Simulation summary

Ba₅Cu₂Ga (space group No. 140) by r2SCAN -> ρλ figure of merit along the worst transport axis 46.9 ×10⁻¹⁶ Ω m², spin polarization of the current 7 %
Cs₃Ce₂ZrS₆ (space group No. 12) by r²SCAN+rVV10 -> ρλ figure of merit along the worst transport axis 66.3 ×10⁻¹⁶ Ω m²
Ti₂CuZn₈ (space group No. 12) by r2SCAN -> ρλ figure of merit along the worst transport axis 27.2 ×10⁻¹⁶ Ω m²
YRh₂IrC (space group No. 123) by r2SCAN -> ρλ figure of merit along the worst transport axis 74.6 ×10⁻¹⁶ Ω m²
SrPdSb (space group No. 187) by r²SCAN+rVV10 -> ρλ figure of merit along the worst transport axis 25.6 ×10⁻¹⁶ Ω m²
La₃RhIr₂Sn₃ (space group No. 189) by r2SCAN -> ρλ figure of merit along the worst transport axis 26.6 ×10⁻¹⁶ Ω m²
Y5CN4 (space group R-3m) by r2SCAN -> ρλ figure of merit along the worst transport axis 905 ×10⁻¹⁶ Ω m²
KCo2In9 (space group P6/mmm) by r2SCAN -> ρλ figure of merit along the worst transport axis 51.1 ×10⁻¹⁶ Ω m²
Ca₄Ga₃ (space group No. 166) by r2SCAN -> ρλ figure of merit along the worst transport axis 36.6 ×10⁻¹⁶ Ω m²
W5Rh6Pt (space group Immm) by r2SCAN -> ρλ figure of merit along the worst transport axis 23.0 ×10⁻¹⁶ Ω m²
HfTi2Ni2Pd2As4 (space group Pm) by r2SCAN -> ρλ figure of merit along the worst transport axis 273 ×10⁻¹⁶ Ω m²
Sc₄Ni₂RhZn (space group No. 166) by r2SCAN -> ρλ figure of merit along the worst transport axis 11.7 ×10⁻¹⁶ Ω m²
Nb4SnB2P (space group P-6m2) by r2SCAN -> ρλ figure of merit along the worst transport axis 22.1 ×10⁻¹⁶ Ω m²
La5Ni2Ga3 (space group Cmcm) by r2SCAN -> ρλ figure of merit along the worst transport axis 33.9 ×10⁻¹⁶ Ω m²
Ta4Nb5Rh2 (space group C2/m) by r2SCAN -> ρλ figure of merit along the worst transport axis 19.5 ×10⁻¹⁶ Ω m²
La10Sn4O3 (space group I4/mmm) by r2SCAN -> ρλ figure of merit along the worst transport axis 48.4 ×10⁻¹⁶ Ω m²
ScHfIr (space group No. 62) by r2SCAN -> ρλ figure of merit along the worst transport axis 25.7 ×10⁻¹⁶ Ω m²
BaSrZn₄ (space group No. 44) by r2SCAN -> ρλ figure of merit along the worst transport axis 33.0 ×10⁻¹⁶ Ω m²
Cu₅Sn (space group No. 65) by r2SCAN -> ρλ figure of merit along the worst transport axis 9.13 ×10⁻¹⁶ Ω m²
SrScPt2Ga (space group I-4m2) by r2SCAN -> ρλ figure of merit along the worst transport axis 20.0 ×10⁻¹⁶ Ω m²
Nb₅Cu₄Ge₄ (space group No. 87) by r2SCAN -> ρλ figure of merit along the worst transport axis 37.4 ×10⁻¹⁶ Ω m²
BaPtInSn₂ (space group No. 44) by r2SCAN -> ρλ figure of merit along the worst transport axis 24.6 ×10⁻¹⁶ Ω m²
Ni4Au2Sn7 (space group C2/m) by r2SCAN -> ρλ figure of merit along the worst transport axis 33.3 ×10⁻¹⁶ Ω m²
Y2RhPt9 (space group P4/mmm) by r2SCAN -> ρλ figure of merit along the worst transport axis 27.0 ×10⁻¹⁶ Ω m², spin polarization of the current 8 %
ZrMn₂Ni₉ (space group No. 123) by r2SCAN -> ρλ figure of merit along the worst transport axis 22.0 ×10⁻¹⁶ Ω m², spin polarization of the current 28 %
Rh4Zn5Ge (space group C2/m) by r2SCAN -> ρλ figure of merit along the worst transport axis 25.7 ×10⁻¹⁶ Ω m²
CaNiGeN (space group No. 129) by r2SCAN -> ρλ figure of merit along the worst transport axis 46.3 ×10⁻¹⁶ Ω m²
Fe₆ZnGe₆ (space group No. 191) by r2SCAN -> ρλ figure of merit along the worst transport axis 40.7 ×10⁻¹⁶ Ω m²
MgZr4Zn (space group P4/mmm) by r2SCAN -> ρλ figure of merit along the worst transport axis 23.8 ×10⁻¹⁶ Ω m²
Y₂Ta₄Ga₃N₃ (space group No. 15) by r2SCAN -> ρλ figure of merit along the worst transport axis 37.0 ×10⁻¹⁶ Ω m²
CaPd₃Cu₂ (space group No. 191) by r2SCAN -> ρλ figure of merit along the worst transport axis 15.9 ×10⁻¹⁶ Ω m²
Ti₃NbSn₂C₂ (space group No. 156) by r2SCAN -> ρλ figure of merit along the worst transport axis 35.5 ×10⁻¹⁶ Ω m²